N2 O1 Ta1 Y1 (Pnma) | DFT-r2SCAN | electrons per atom (filled shells, Y 4d) 1.3 | band centre from the valence band top (filled shells, Y 4d) -3.25 eV | electrons per atom (filled shells, Ta 5d) 2.5 | band centre from the valence band top (filled shells, Ta 5d) -4.10 eV | electrons per atom (filled shells, O 2p) 4.9 | band centre from the valence band top (filled shells, O 2p) -4.76 eV
RbBa2OsO6 (P21/c) | DFT-r2SCAN | electrons per atom (filled shells, O 2p) 5.0 | band centre from the Fermi level (filled shells, O 2p) -3.39 eV
NaCa2Al2(PO4)2(OH)F4·2H2O (P21/m) | DFT-r2SCAN | electrons per atom (filled shells, Al 3p) 0.6 | band centre from the valence band top (filled shells, Al 3p) -4.81 eV | electrons per atom (filled shells, H 1s) 0.4 | band centre from the valence band top (filled shells, H 1s) -6.79 eV | electrons per atom (filled shells, P 3p) 1.1 | band centre from the valence band top (filled shells, P 3p) -4.68 eV
Ca5 Ge2 Sb2 (Cmce) | r2SCAN+rVV10 | electrons per atom (filled shells, Ge 4s) 1.6 | band centre from the Fermi level (filled shells, Ge 4s) -7.98 eV | electrons per atom (filled shells, Ge 4p) 3.7 | band centre from the Fermi level (filled shells, Ge 4p) -1.81 eV | electrons per atom (filled shells, Sb 5s) 1.8 | band centre from the Fermi level (filled shells, Sb 5s) -8.55 eV
P2 Pd8 Sn1 (C2/m) | DFT-r2SCAN | electrons per atom (filled shells, Pd 4d) 9.2 | band centre from the Fermi level (filled shells, Pd 4d) -3.26 eV | electrons per atom (filled shells, Sn 5s) 1.4 | band centre from the Fermi level (filled shells, Sn 5s) -8.19 eV | electrons per atom (filled shells, Sn 5p) 2.6 | band centre from the Fermi level (filled shells, Sn 5p) -3.88 eV
Cs2 O15 V4 Zn4 (C2/c) | DFT-r2SCAN | electrons per atom (filled shells, Cs 5p) 6.0 | band centre from the valence band top (filled shells, Cs 5p) -5.81 eV | electrons per atom (filled shells, Zn 3d) 9.9 | band centre from the valence band top (filled shells, Zn 3d) -4.05 eV | electrons per atom (filled shells, V 3d) 3.0 | band centre from the valence band top (filled shells, V 3d) -2.94 eV
Al2 B2 Ba1 O7 (R32) | DFT-r2SCAN | electrons per atom (filled shells, Ba 5p) 5.9 | band centre from the valence band top (filled shells, Ba 5p) -10.31 eV | electrons per atom (filled shells, Al 3p) 0.7 | band centre from the valence band top (filled shells, Al 3p) -3.39 eV | electrons per atom (filled shells, B 2p) 1.1 | band centre from the valence band top (filled shells, B 2p) -4.47 eV
As2 O1 Sr4 (I4/mmm) | r2SCAN+rVV10 | electrons per atom (filled shells, As 4s) 1.8 | band centre from the valence band top (filled shells, As 4s) -9.04 eV | electrons per atom (filled shells, As 4p) 5.0 | band centre from the valence band top (filled shells, As 4p) -0.99 eV | electrons per atom (filled shells, O 2p) 5.4 | band centre from the valence band top (filled shells, O 2p) -3.10 eV